At the r²SCAN+SOC level, MoSi2C3 (P63mc) shows a cell volume V (12 atoms) of 134.1 Å³. At the r2SCAN level, calcium fluorotitanate (CaTiF6) (#225) shows a cell volume V of 559.7 Å³ and a number of formula units Z of 4. At the HSE06 level, LaScNi2Ga2 (#164) shows a cell volume V of 110.4 Å³ and a number of atoms in the cell of 6. At the r2SCAN level, Sr2MnPd3Ge4 (#115) shows a cell volume V (Z = 1) of 199.4 Å³ and a volume per atom of 19.94 Å³. At the LDA level, Hf3PtS7Se (#156) shows a cell volume V of 242.0 Å³ and a number of atoms in the cell of 12. At the r2SCAN level, TbHgPb (#186) shows a cell volume V of 158.8 Å³ and a number of atoms in the cell of 6. At the r2SCAN level, Cu3Au3Nb2Se8 (P222) shows a cell volume V (Z = 1) of 401.4 Å³. According to MACE-MPA-0 (machine-learned potential), Na2La2O3Se (#44) has a cell volume V (Z = 2) of 355.7 Å³. According to RPBE, Cr5Si3 (I4/mcm) has a cell volume V (Z = 4) of 384.0 Å³. According to rVV10, C4Se6 (#14) has a cell volume V of 446.8 Å³ and a number of formula units Z of 2. According to r2SCAN, CuMgV2O7 (#13) has a cell volume V of 815.1 Å³ and a number of formula units Z of 6. According to r²SCAN+rVV10, yttrium tribromide (YBr3) (#148) has a cell volume V (hexagonal axes, 24 atoms) of 821.0 Å³. According to rVV10, FeNi3 (#123) (remark: not the ground state) has a cell volume V (4 atoms) of 45.04 Å³. According to r²SCAN+rVV10, AuInTe2 (#15) has a cell volume V of 1006 Å³ and a number of atoms in the cell of 32. At the HSE06 level, Mn2STe (#122) (remark: not the ground state) shows a cell volume V (16 atoms) of 439.7 Å³. At the PBEsol level, GaAl2P3 (#71) shows a cell volume V of 194.1 Å³ and a number of atoms in the cell of 12. According to BEEF-vdW, AgCu5 (#189) has a cell volume V (Z = 1) of 80.64 Å³. According to r²SCAN+U, KCuO2 (C2/m) has a cell volume V of 117.4 Å³ and a number of atoms in the cell of 8. According to LDA, GaSn2 (#12) has a cell volume V (6 atoms) of 140.1 Å³. According to PBEsol, HfNb5Pd4Al6 (#38) has a cell volume V (Z = 2) of 536.6 Å³ and a volume per atom of 16.77 Å³. According to HSE06, CaPd3B (#99) has a cell volume V of 78.12 Å³ and a number of atoms in the cell of 5. According to r2SCAN, PbCd2S3 (#15) has a cell volume V (24 atoms) of 537.1 Å³ and a volume per atom of 22.38 Å³. According to r2SCAN, Ni5Ge (#12) has a cell volume V of 260.9 Å³ and a number of formula units Z of 4. According to PBE, Ta4VB5 (Cmcm) has a cell volume V of 438.0 Å³ and a number of formula units Z of 4.